Simulation summary

r²SCAN run on Sb5O10P in No. 19 finished: highest polar LO phonon frequency = 1068 1/cm
r²SCAN run on TiScSbO6 in No. 163 finished: highest polar LO phonon frequency = 746 1/cm